First-principles data

orthorhombic K1 Li1 Se3 [Cmc2<sub>1</sub>, #36]; PBE; unit cell volume: 527.4 Å³; number of atoms in the cell: 20; volume per atom: 26.37 Å³
orthorhombic Al1 Cd1 Sb1 Te1 [Pmn2<sub>1</sub>, #31]; HSE06+D3; unit cell volume: 243.8 Å³; number of atoms in the cell: 8
Ga12Te3Se3S4 [P2/m]; PBEsol; unit cell volume: 451.9 Å³; number of formula units Z: 1
LaPd2In [P63/mmc]; r²SCAN; unit cell volume (Z = 2): 177.0 Å³; volume per atom: 22.12 Å³
orthorhombic O2 Sr1 [Immm, #71]; r²SCAN+rVV10; unit cell volume (6 atoms): 90.00 Å³
rhombohedral Mg1 N2 Ti1 [R-3m, #166]; PET-OMAD-S+D3(BJ) (machine-learned potential); unit cell volume (hexagonal axes, Z = 3): 113.1 Å³; volume per atom: 9.427 Å³
Mg3CdAt8 [I-42m]; r²SCAN+D3(BJ); unit cell volume: 1047 Å³; number of atoms in the cell: 24
trigonal Mn7 O48 Se8 Sr8 V1 [P312, #149]; r²SCAN+U; unit cell volume: 906.5 Å³; number of formula units Z: 1
hexagonal Lu6 Mo1 Sb2 [P-62m, #189]; r²SCAN; unit cell volume: 232.7 Å³; number of atoms in the cell: 9
orthorhombic B1 Cr8 [Cmcm, #63]; r²SCAN; unit cell volume (Z = 4): 436.3 Å³
rhombohedral Ba1 F6 Mo1 [R-3m, #166]; WC; unit cell volume (hexagonal axes): 357.1 Å³; number of formula units Z: 3
triclinic Be1 Cu2 Ge1 Se3 Te1 [P1, #1]; HSE06; unit cell volume (Z = 1): 173.4 Å³; volume per atom: 21.67 Å³
PdAu3In2 [C2/m]; PET-MAD-S 1.6 (machine-learned potential); unit cell volume: 447.5 Å³; number of formula units Z: 4
La2TiWS6 [P-1]; r²SCAN+rVV10; unit cell volume: 1670 Å³; number of formula units Z: 8
fluorite-type PtAl2 [Fm-3m]; AM05; unit cell volume: 206.3 Å³; number of atoms in the cell: 12
monoclinic Ba1 Mg1 Mo1 O5 [C2/m, #12]; r²SCAN; unit cell volume (160 atoms): 2531 Å³